Computed values

compound & space group & method & result \\
\hline
rhombohedral MgZn2Cr3O8 (magnesium zinc chromium oxide) & R-3m & r2SCAN+U & absolute value of the nuclear quadrupole coupling constant of zinc 2.02 MHz; highest-frequency Zn NQR line 0.606 MHz; zz component of the Cr electric-field-gradient tensor in its principal axis system -2.10 ×10²¹ V/m²; electric field gradient asymmetry η at the chromium nucleus 0.94; absolute value of the nuclear quadrupole coupling constant of chromium 7.62 MHz; highest-frequency Cr NQR line 4.33 MHz \\
triclinic C40H24N2Ni2O10 & P-1 & r2SCAN+rVV10 & absolute value of the nuclear quadrupole coupling constant of nickel 27.8 MHz; highest-frequency Ni NQR line 13.9 MHz \\
monoclinic MnInF5 (manganese indium fluoride) & C2/c & r2SCAN+U & absolute value of the nuclear quadrupole coupling constant of indium 178 MHz; highest-frequency In NQR line 29.4 MHz \\
cubic Ca5Ni6Ge6 (calcium nickel germanide) & Im-3m & r2SCAN & absolute value of the nuclear quadrupole coupling constant of germanium 2.40 MHz; highest-frequency Ge NQR line 0.400 MHz \\
La2Pt3InSn4 & P-4m2 & r2SCAN & absolute value of the nuclear quadrupole coupling constant of indium 201 MHz; highest-frequency In NQR line 33.5 MHz \\
tetragonal BaLaRh2N2 (barium lanthanum rhodium nitride) & P-4m2 & r2SCAN & absolute value of the nuclear quadrupole coupling constant of nitrogen 1.52 MHz; highest-frequency N NQR line 1.23 MHz \\
Ba3GaO & Pnma & r2SCAN+rVV10 & absolute value of the nuclear quadrupole coupling constant of oxygen 0.189 MHz; highest-frequency O NQR line 0.054 MHz \\
tetragonal RbMnBr2F & P4/mmm & r2SCAN+U+rVV10 & absolute value of the nuclear quadrupole coupling constant of manganese 56.0 MHz; highest-frequency Mn NQR line 16.8 MHz; zz component of the Br electric-field-gradient tensor in its principal axis system 18.3 ×10²¹ V/m²; electric field gradient asymmetry η at the bromine nucleus 0.37; absolute value of the nuclear quadrupole coupling constant of bromine 136 MHz; highest-frequency Br NQR line 69.8 MHz \\
tetragonal Sc2IrGa intermetallic & P4/mmm & r2SCAN & absolute value of the nuclear quadrupole coupling constant of gallium 4.27 MHz; highest-frequency Ga NQR line 2.14 MHz \\
rhombohedral RbLaTeSe & R3m & r2SCAN+rVV10 & absolute value of the nuclear quadrupole coupling constant of lanthanum 18.1 MHz; highest-frequency La NQR line 3.87 MHz; zz component of the Te electric-field-gradient tensor in its principal axis system 1.72 ×10²¹ V/m²; electric field gradient asymmetry η at the tellurium nucleus 0.00; zz component of the Se electric-field-gradient tensor in its principal axis system -0.08 ×10²¹ V/m²; electric field gradient asymmetry η at the selenium nucleus 0.00 \\
orthorhombic KLiSb2Se4 & Cmcm & r2SCAN+rVV10 & absolute value of the nuclear quadrupole coupling constant of lithium 0.090 MHz; highest-frequency Li NQR line 0.052 MHz; zz component of the Sb electric-field-gradient tensor in its principal axis system 1.75 ×10²¹ V/m²; electric field gradient asymmetry η at the antimony nucleus 0.46; absolute value of the nuclear quadrupole coupling constant of antimony 22.9 MHz; highest-frequency Sb NQR line 6.62 MHz \\
SrMg2CoH8 & P-3m1 & r2SCAN & absolute value of the nuclear quadrupole coupling constant of magnesium 4.28 MHz; highest-frequency Mg NQR line 1.28 MHz; zz component of the Co electric-field-gradient tensor in its principal axis system -1.15 ×10²¹ V/m²; electric field gradient asymmetry η at the cobalt nucleus 0.00; absolute value of the nuclear quadrupole coupling constant of cobalt 11.7 MHz; highest-frequency Co NQR line 2.51 MHz \\
triclinic lithium tantalate (LiTaO3) & P-1 & r2SCAN & absolute value of the nuclear quadrupole coupling constant of tantalum 730 MHz; highest-frequency Ta NQR line 155 MHz \\
Sc6SbP3S2 & C2/m & r2SCAN & absolute value of the nuclear quadrupole coupling constant of sulfur 1.22 MHz; highest-frequency S NQR line 0.618 MHz \\
tetragonal HoZnAsO & P4/nmm & r2SCAN & absolute value of the nuclear quadrupole coupling constant of arsenic 18.9 MHz; highest-frequency As NQR line 9.46 MHz; zz component of the O electric-field-gradient tensor in its principal axis system 0.44 ×10²¹ V/m²; electric field gradient asymmetry η at the oxygen nucleus 0.00; absolute value of the nuclear quadrupole coupling constant of oxygen 0.271 MHz; highest-frequency O NQR line 0.081 MHz \\
triclinic C18H16Cl4N2O2 & P-1 & r2SCAN+rVV10 & absolute value of the nuclear quadrupole coupling constant of nitrogen 4.04 MHz; highest-frequency N NQR line 3.60 MHz \\
monoclinic Cs2Pt(CN)4Br2 & C2/c & r2SCAN & absolute value of the nuclear quadrupole coupling constant of bromine 503 MHz; highest-frequency Br NQR line 252 MHz \\
K3LiMo2O8 & P-3m1 & r2SCAN & absolute value of the nuclear quadrupole coupling constant of molybdenum 2.91 MHz; highest-frequency Mo NQR line 0.872 MHz \\
V2CoB2 & P4/mbm & r2SCAN & absolute value of the nuclear quadrupole coupling constant of cobalt 19.9 MHz; highest-frequency Co NQR line 4.26 MHz; zz component of the B electric-field-gradient tensor in its principal axis system -0.14 ×10²¹ V/m²; electric field gradient asymmetry η at the boron nucleus 0.96; absolute value of the nuclear quadrupole coupling constant of boron 0.135 MHz; highest-frequency B NQR line 0.077 MHz \\
orthorhombic CaSbO2At & Cmcm & r2SCAN & absolute value of the nuclear quadrupole coupling constant of antimony 303 MHz; highest-frequency Sb NQR line 90.3 MHz; zz component of the O electric-field-gradient tensor in its principal axis system 5.38 ×10²¹ V/m²; electric field gradient asymmetry η at the oxygen nucleus 0.90; absolute value of the nuclear quadrupole coupling constant of oxygen 3.33 MHz; highest-frequency O NQR line 0.895 MHz \\
tetragonal Ag6InGa intermetallic & P4/mmm & r2SCAN & absolute value of the nuclear quadrupole coupling constant of gallium 3.14 MHz; highest-frequency Ga NQR line 1.57 MHz \\
RbTiSn2Cl8 & P-1 & r2SCAN+U+rVV10 & absolute value of the nuclear quadrupole coupling constant of titanium 27.7 MHz; highest-frequency Ti NQR line 5.48 MHz; zz component of the Sn electric-field-gradient tensor in its principal axis system -10.4 ×10²¹ V/m²; electric field gradient asymmetry η at the tin nucleus 0.11 \\
monoclinic Ca3Hf2ZrN6 (calcium hafnium zirconium nitride) & C2/m & r2SCAN & absolute value of the nuclear quadrupole coupling constant of zirconium 14.3 MHz; highest-frequency Zr NQR line 4.29 MHz \\
orthorhombic LiCeEuSe3 (lithium cerium europium selenide) & Cmcm & r2SCAN+rVV10 & absolute value of the nuclear quadrupole coupling constant of europium 175 MHz; highest-frequency Eu NQR line 50.0 MHz \\